First-principles data

r²SCAN predicts that Ni2In-type MnCoGe (+3% [112̄0] uniaxial strain, lateral dimensions fixed) has a lowest optical phonon at the zone centre (negative if imaginary) of -90.76 cm⁻¹. r²SCAN predicts that the rubidium manganese scandium sulfide Rb₂MnSc₂S₆ (C2/m, monoclinic) has a band centre from the valence band top (filled shells, S 3p) of -2.20 eV. r²SCAN predicts that intermetallic Ta₃Ga₂ (P4/mbm, tetragonal) has a resistivity times mean free path along worst axis of 28.0 ×10⁻¹⁶ Ω m². HSE06+BSE gives RbNa₂OCl (P4/mbm, tetragonal) a binding energy of the lowest direct exciton of 0.840 eV.